formula  space group  theory  result
Sc3Ag4Sn4  #71  r2SCAN  3d-projected local density of states at the Fermi level per eV per scandium atom 0.57; 4d-projected local density of states at the Fermi level per eV per silver atom 0.041; 5s-projected local density of states at the Fermi level per eV per tin atom 0.016; 5p-projected local density of states at the Fermi level per eV per tin atom 0.18
MgPd8Cu2  C2/m  r2SCAN  4d-projected local density of states at the Fermi level per eV per palladium atom 1.13; 3d-projected local density of states at the Fermi level per eV per copper atom 0.30
CaGaGe  #194  r2SCAN  3d-projected local density of states at the Fermi level per eV per calcium atom 0.28; 4s-projected local density of states at the Fermi level per eV per gallium atom 0.061; 4p-projected local density of states at the Fermi level per eV per gallium atom 0.21; 4s-projected local density of states at the Fermi level per eV per germanium atom 0.009; 4p-projected local density of states at the Fermi level per eV per germanium atom 0.11
TaRuAs  Pnma  r2SCAN  5d-projected local density of states at the Fermi level per eV per tantalum atom 0.32; 4d-projected local density of states at the Fermi level per eV per ruthenium atom 0.26; 4s-projected local density of states at the Fermi level per eV per arsenic atom 0.006; 4p-projected local density of states at the Fermi level per eV per arsenic atom 0.031
CaSc  #129  r2SCAN  3d-projected local density of states at the Fermi level per eV per calcium atom 0.50; 3d-projected local density of states at the Fermi level per eV per scandium atom 0.82
TiNbMoCo  #216  r2SCAN  3d-projected local density of states at the Fermi level per eV per titanium atom 0.37; 4d-projected local density of states at the Fermi level per eV per niobium atom 0.41; 4d-projected local density of states at the Fermi level per eV per molybdenum atom 0.32; 3d-projected local density of states at the Fermi level per eV per cobalt atom 0.23
Mg15Sn  #187  r2SCAN  5s-projected local density of states at the Fermi level per eV per tin atom 0.048; 5p-projected local density of states at the Fermi level per eV per tin atom 0.58
Nb2Zn3Ga3  Pmmm  r2SCAN  4d-projected local density of states at the Fermi level per eV per niobium atom 0.78; 3d-projected local density of states at the Fermi level per eV per zinc atom 0.014; 4s-projected local density of states at the Fermi level per eV per gallium atom 0.029; 4p-projected local density of states at the Fermi level per eV per gallium atom 0.16
Pr2Co5B2  #63  r2SCAN  5d-projected local density of states at the Fermi level per eV per praseodymium atom 0.30; 3d-projected local density of states at the Fermi level per eV per cobalt atom 0.56; 2p-projected local density of states at the Fermi level per eV per boron atom 0.17
LaAg3Ga  #63  r2SCAN  5d-projected local density of states at the Fermi level per eV per lanthanum atom 0.98; 4f-projected local density of states at the Fermi level per eV per lanthanum atom 0.11; 4d-projected local density of states at the Fermi level per eV per silver atom 0.062; 4s-projected local density of states at the Fermi level per eV per gallium atom 0.056; 4p-projected local density of states at the Fermi level per eV per gallium atom 0.65
Y8NiZn2  #12  r2SCAN  4d-projected local density of states at the Fermi level per eV per yttrium atom 0.53; 3d-projected local density of states at the Fermi level per eV per nickel atom 0.29; 3d-projected local density of states at the Fermi level per eV per zinc atom 0.009
Pd2ZnIn4  R-3m  r2SCAN  4d-projected local density of states at the Fermi level per eV per palladium atom 0.16; 3d-projected local density of states at the Fermi level per eV per zinc atom 0.008; 5s-projected local density of states at the Fermi level per eV per indium atom 0.081; 5p-projected local density of states at the Fermi level per eV per indium atom 0.45
MgIn2Sn2  P4/mbm  r2SCAN  5s-projected local density of states at the Fermi level per eV per indium atom 0.15; 5p-projected local density of states at the Fermi level per eV per indium atom 0.33; 5s-projected local density of states at the Fermi level per eV per tin atom 0.062; 5p-projected local density of states at the Fermi level per eV per tin atom 0.43
LaScGa3  #63  r2SCAN  5d-projected local density of states at the Fermi level per eV per lanthanum atom 0.63; 4f-projected local density of states at the Fermi level per eV per lanthanum atom 0.043; 3d-projected local density of states at the Fermi level per eV per scandium atom 0.70; 4s-projected local density of states at the Fermi level per eV per gallium atom 0.007; 4p-projected local density of states at the Fermi level per eV per gallium atom 0.16
Mg2In3Ga4  #15  r2SCAN  5s-projected local density of states at the Fermi level per eV per indium atom 0.11; 5p-projected local density of states at the Fermi level per eV per indium atom 0.30; 4s-projected local density of states at the Fermi level per eV per gallium atom 0.11; 4p-projected local density of states at the Fermi level per eV per gallium atom 0.32
ZrTiNi  Pnma  r2SCAN  4d-projected local density of states at the Fermi level per eV per zirconium atom 1.07; 3d-projected local density of states at the Fermi level per eV per titanium atom 0.67; 3d-projected local density of states at the Fermi level per eV per nickel atom 0.36
Fr2NaYbAt6  #225  r²SCAN+rVV10  5d-projected local density of states at the Fermi level per eV per ytterbium atom 0.013; 4f-projected local density of states at the Fermi level per eV per ytterbium atom 3.68; 6p-projected local density of states at the Fermi level per eV per astatine atom 0.93
ScZr3Al8  R3m  r2SCAN  3d-projected local density of states at the Fermi level per eV per scandium atom 0.85; 4d-projected local density of states at the Fermi level per eV per zirconium atom 1.11; 3p-projected local density of states at the Fermi level per eV per aluminum atom 0.052
ZrCoBN  P4/nmm  r2SCAN  4d-projected local density of states at the Fermi level per eV per zirconium atom 0.71; 3d-projected local density of states at the Fermi level per eV per cobalt atom 1.06; 2p-projected local density of states at the Fermi level per eV per boron atom 0.13; 2p-projected local density of states at the Fermi level per eV per nitrogen atom 0.16
Ni9Sn2S2  #119  r2SCAN  3d-projected local density of states at the Fermi level per eV per nickel atom 0.59; 5s-projected local density of states at the Fermi level per eV per tin atom 0.029; 5p-projected local density of states at the Fermi level per eV per tin atom 0.17; 3p-projected local density of states at the Fermi level per eV per sulfur atom 0.46
Pd2AuZn  Fm-3m  r2SCAN  4d-projected local density of states at the Fermi level per eV per palladium atom 0.18; 5d-projected local density of states at the Fermi level per eV per gold atom 0.073; 3d-projected local density of states at the Fermi level per eV per zinc atom 0.005
Ti6CuSb2  #189  r2SCAN  3d-projected local density of states at the Fermi level per eV per titanium atom 1.02; 3d-projected local density of states at the Fermi level per eV per copper atom 0.20; 5s-projected local density of states at the Fermi level per eV per antimony atom 0.005; 5p-projected local density of states at the Fermi level per eV per antimony atom 0.043
SrNiAgGe  #129  r2SCAN  4d-projected local density of states at the Fermi level per eV per strontium atom 0.68; 3d-projected local density of states at the Fermi level per eV per nickel atom 0.81; 4d-projected local density of states at the Fermi level per eV per silver atom 0.036; 4s-projected local density of states at the Fermi level per eV per germanium atom 0.052; 4p-projected local density of states at the Fermi level per eV per germanium atom 0.62
VMoCo6  #123  r2SCAN  3d-projected local density of states at the Fermi level per eV per vanadium atom 0.14; 4d-projected local density of states at the Fermi level per eV per molybdenum atom 0.14; 3d-projected local density of states at the Fermi level per eV per cobalt atom 0.44